MnCdS₂ (Pmm2); r²SCAN+rVV10 (remark: not the ground state); total spin moment 5.0 μB/formula unit